Calculated properties

When tetragonal Ti3TaIr2 (P4/mmm) is calculated with r²SCAN, the hull distance is 85 meV per atom, the cohesive energy (E_coh) is 6.71 eV per atom, the density of states at the Fermi level is 0.66 per eV per atom, the Sommerfeld parameter γ from the bare DOS at E_F is 9.36 mJ/(mol K²), the density ρ is 12.56 g/cm³ and the formation energy with SOC is -0.663 eV per atom.

We ran r²SCAN on monoclinic Y2SiSe (C2/c) and found that its hull distance is 19 meV per atom, its cohesive energy (E_coh) is 5.38 eV per atom, its density of states at the Fermi level is 0.14 per eV per atom, its Sommerfeld parameter γ from the bare DOS at E_F is 1.28 mJ/(mol K²) and its density ρ is 4.77 g/cm³.

When tetragonal Ti3NbIn2 (P4/mmm) is calculated with r²SCAN, the hull distance is 24 meV per atom, the cohesive energy (E_coh) is 4.42 eV per atom, the density of states at the Fermi level is 0.55 per eV per atom, the Sommerfeld parameter γ from the bare DOS at E_F is 7.80 mJ/(mol K²) and the density ρ is 6.95 g/cm³.

We ran r²SCAN on monoclinic Sc3SbSe2 (C2/c) and found that its hull distance is 42 meV per atom, its cohesive energy (E_coh) is 4.85 eV per atom, its density of states at the Fermi level is 0.52 per eV per atom, its Sommerfeld parameter γ from the bare DOS at E_F is 7.32 mJ/(mol K²), its density ρ is 5.20 g/cm³ and its formation energy with SOC is -1.565 eV per atom.

We ran r²SCAN on tetragonal Ba3Gd2O7 (I4/mmm) and found that its hull distance is 100 meV per atom, its cohesive energy (E_coh) is 5.75 eV per atom, its density of states at the Fermi level is 0.12 per eV per atom, its Sommerfeld parameter γ from the bare DOS at E_F is 3.2 mJ/(mol K²) and its density ρ is 6.52 g/cm³.

When rhombohedral CaY3Au4 (R-3m) is calculated with r²SCAN, the hull distance is 35 meV per atom, the cohesive energy (E_coh) is 4.41 eV per atom, the density of states at the Fermi level is 0.53 per eV per atom, the Sommerfeld parameter γ from the bare DOS at E_F is 10.00 mJ/(mol K²), the density ρ is 9.84 g/cm³ and the formation energy with SOC is -0.921 eV per atom.

When Y2Ni7Sn3 (Cmce) is calculated with r²SCAN, the hull distance is 11 meV per atom, the cohesive energy (E_coh) is 4.62 eV per atom, the density of states at the Fermi level is 0.78 per eV per atom, the Sommerfeld parameter γ from the bare DOS at E_F is 22.0 mJ/(mol K²), the density ρ is 8.27 g/cm³ and the formation energy with SOC is -0.400 eV per atom.

We ran r²SCAN on CaIrPtAl2 (P4/nmm) and found that its hull distance is 35 meV per atom, its cohesive energy (E_coh) is 5.41 eV per atom, its density of states at the Fermi level is 0.36 per eV per atom, its Sommerfeld parameter γ from the bare DOS at E_F is 4.25 mJ/(mol K²), its density ρ is 8.69 g/cm³ and its formation energy with SOC is -0.978 eV per atom.

We ran r²SCAN on rhombohedral LaNi2Ir (R-3m) and found that its hull distance is 46 meV per atom, its cohesive energy (E_coh) is 5.50 eV per atom, its density of states at the Fermi level is 0.34 per eV per atom, its Sommerfeld parameter γ from the bare DOS at E_F is 3.24 mJ/(mol K²), its density ρ is 10.16 g/cm³ and its formation energy with SOC is -0.416 eV per atom.

We ran r²SCAN on tetragonal NbPd9Cu2 (P4/mmm) and found that its hull distance is 47 meV per atom, its cohesive energy (E_coh) is 4.46 eV per atom, its density of states at the Fermi level is 0.93 per eV per atom, its Sommerfeld parameter γ from the bare DOS at E_F is 26.3 mJ/(mol K²) and its density ρ is 11.18 g/cm³.

When rhombohedral Y3ZrNi8 (R3m) is calculated with r²SCAN, the hull distance is 38 meV per atom, the cohesive energy (E_coh) is 4.96 eV per atom, the density of states at the Fermi level is 0.54 per eV per atom, the Sommerfeld parameter γ from the bare DOS at E_F is 15.4 mJ/(mol K²) and the density ρ is 7.79 g/cm³.

When tetragonal IrGa4Al (I4/mcm) is calculated with r²SCAN, the hull distance is 20 meV per atom, the cohesive energy (E_coh) is 4.03 eV per atom, the density of states at the Fermi level is 0.39 per eV per atom, the Sommerfeld parameter γ from the bare DOS at E_F is 5.46 mJ/(mol K²), the density ρ is 8.30 g/cm³ and the formation energy with SOC is -0.340 eV per atom.

When trigonal Y2ScS3 (P-3m1) is calculated with r²SCAN, the hull distance is 17 meV per atom, the cohesive energy (E_coh) is 5.72 eV per atom, the density of states at the Fermi level is 0.48 per eV per atom, the Sommerfeld parameter γ from the bare DOS at E_F is 6.72 mJ/(mol K²) and the density ρ is 4.42 g/cm³.

We ran r²SCAN on Nb4CoAs (P4/mcc) and found that its hull distance is 74 meV per atom, its cohesive energy (E_coh) is 5.86 eV per atom, its density of states at the Fermi level is 0.54 per eV per atom, its Sommerfeld parameter γ from the bare DOS at E_F is 7.62 mJ/(mol K²) and its density ρ is 8.58 g/cm³.

We ran r²SCAN on tetragonal Ba4Ag2N (I4/mmm) and found that its hull distance is 87 meV per atom, its cohesive energy (E_coh) is 2.99 eV per atom, its density of states at the Fermi level is 0.52 per eV per atom, its Sommerfeld parameter γ from the bare DOS at E_F is 8.54 mJ/(mol K²) and its density ρ is 5.05 g/cm³.

We ran r²SCAN on Ni6Ga8Si (R-3) and found that its hull distance is 0.0 meV per atom, its cohesive energy (E_coh) is 4.12 eV per atom, its density of states at the Fermi level is 0.23 per eV per atom, its Sommerfeld parameter γ from the bare DOS at E_F is 8.2 mJ/(mol K²) and its density ρ is 7.75 g/cm³.

When Y2Ga (Pmmn) is calculated with r²SCAN, the hull distance is 73 meV per atom, the cohesive energy (E_coh) is 4.16 eV per atom, the density of states at the Fermi level is 0.53 per eV per atom, the Sommerfeld parameter γ from the bare DOS at E_F is 3.72 mJ/(mol K²) and the density ρ is 5.36 g/cm³.

When CrNb4C2S4 (P2/m) is calculated with r²SCAN, the hull distance is 15 meV per atom, the cohesive energy (E_coh) is 6.14 eV per atom, the density of states at the Fermi level is 0.37 per eV per atom, the Sommerfeld parameter γ from the bare DOS at E_F is 9.6 mJ/(mol K²) and the density ρ is 5.78 g/cm³.

We ran r²SCAN on orthorhombic Sc2PdB6 (Pbam) and found that its hull distance is 18 meV per atom, its cohesive energy (E_coh) is 6.11 eV per atom, its density of states at the Fermi level is 0.30 per eV per atom, its Sommerfeld parameter γ from the bare DOS at E_F is 6.39 mJ/(mol K²) and its density ρ is 4.93 g/cm³.

We ran r²SCAN on Hf2AuAl3 (Fmmm) and found that its hull distance is 71 meV per atom, its cohesive energy (E_coh) is 5.01 eV per atom, its density of states at the Fermi level is 0.28 per eV per atom, its Sommerfeld parameter γ from the bare DOS at E_F is 3.90 mJ/(mol K²), its density ρ is 9.93 g/cm³ and its formation energy with SOC is -0.534 eV per atom.

We ran r²SCAN on Sc4AgAl3 (Pmmm) and found that its hull distance is 10 meV per atom, its cohesive energy (E_coh) is 4.14 eV per atom, its density of states at the Fermi level is 0.66 per eV per atom, its Sommerfeld parameter γ from the bare DOS at E_F is 12.40 mJ/(mol K²) and its density ρ is 3.92 g/cm³.

We ran r²SCAN on tetragonal UPdSb2 (P4/nmm) and found that its hull distance is 0.0 meV per atom, its cohesive energy (E_coh) is 4.31 eV per atom, its density of states at the Fermi level is 0.57 per eV per atom, its Sommerfeld parameter γ from the bare DOS at E_F is 5.36 mJ/(mol K²), its density ρ is 10.29 g/cm³ and its formation energy with SOC is -0.646 eV per atom.

When tetragonal VNi4Pt4 (I4/mmm) is calculated with r²SCAN, the hull distance is 5 meV per atom, the cohesive energy (E_coh) is 5.40 eV per atom, the density of states at the Fermi level is 0.72 per eV per atom, the Sommerfeld parameter γ from the bare DOS at E_F is 15.30 mJ/(mol K²), the density ρ is 15.2 g/cm³ and the formation energy with SOC is -0.277 eV per atom.

We ran r²SCAN on orthorhombic Ba28In11 (Imm2) and found that its hull distance is 0.0 meV per atom, its cohesive energy (E_coh) is 2.53 eV per atom, its density of states at the Fermi level is 0.51 per eV per atom, its Sommerfeld parameter γ from the bare DOS at E_F is 47.2 mJ/(mol K²) and its density ρ is 4.60 g/cm³.